DFT results

HfTaVSi6 [P2, no. 3] / DFT (PBEsol) / lowest zone-center optical phonon frequency (negative if imaginary): 102.0 cm-1 / EPC constant λ: 0.229 / electron mean free path (EMFP) at 300 K: 14.20 nm
BaZnSi [P63/mmc, no. 194] / HISS / lowest zone-center optical phonon frequency (negative if imaginary): 68.46 cm-1
CsMgSbBr6 [P312, no. 149], P = 6 GPa / DFT (PBEsol) / lowest zone-center optical phonon frequency (negative if imaginary): -45.17 cm-1 / average electronic part of the relative permittivity: 4.474 / mean long-wavelength refractive index: 2.115 / birefringence (n_e − n_o): -0.064
Na3InI2Cl4 [P-1, no. 2], ε_biax = +2% in the (001) plane / DFT (PBEsol) / lowest zone-center optical phonon frequency (negative if imaginary): 24.78 cm-1
ScCu4Cd [F-43m, no. 216] / DFT (PBEsol) / lowest zone-center optical phonon frequency (negative if imaginary): 112.0 cm-1
La3AuCu2 [P4/mmm] / DFT (PBEsol) / lowest zone-center optical phonon frequency (negative if imaginary): 39.39 cm-1
BaRh2As2 [I4/mmm, no. 139], using the BaRh2P2 cell parameters / DFT (PBEsol) / lowest zone-center optical phonon frequency (negative if imaginary): 101.3 cm-1
Rh2CuAl [Fm-3m, no. 225] / HISS / lowest zone-center optical phonon frequency (negative if imaginary): 203.1 cm-1
GaAl2B2Sb5 [R3m, no. 160] / DFT (PBEsol) / lowest zone-center optical phonon frequency (negative if imaginary): 35.92 cm-1
cuprite (red copper oxide) / r2SCAN meta-GGA / lowest zone-center optical phonon frequency (negative if imaginary): 72.04 cm-1
SrNiAuCd [R3m, no. 160], ε_biax = +4.5% in the (11-20) plane / SevenNet-l3i5 (machine-learned potential) / lowest zone-center optical phonon frequency (negative if imaginary): 62.45 cm-1
Ir2MgAl [P4/mmm, no. 123] / DFT (PBEsol) / lowest zone-center optical phonon frequency (negative if imaginary): 118.0 cm-1